When Ca6PdPt2 (Immm) is calculated with DFT-r2SCAN, the bare conduction-electron plasma energy Ep is 2.68 eV, the minimum unscreened plasma energy over polarizations is 2.59 eV, the lowest bulk plasmon energy is 4.68 eV, the extent of the optically clear region above the plasmon energy is 0.00 eV, the plasmonic FOM (−Re ε/Im ε) at 633 nm is 0.69 and the solar absorptance αs (opaque) is 40 %. We ran DFT-r2SCAN on tetragonal Pd₇CuSb₂ (palladium copper antimonide) (I4/mmm) and found that its bare conduction-electron plasma energy Ep is 5.08 eV, its minimum unscreened plasma energy over polarizations is 4.66 eV, its plasmonic FOM (−Re ε/Im ε) at 633 nm is 0.32, its solar absorptance αs (opaque) is 35 %, its light transmittance τv of a 10 nm layer is 27 % and its energy width ΔE of the hyperbolic window is 0.00 eV.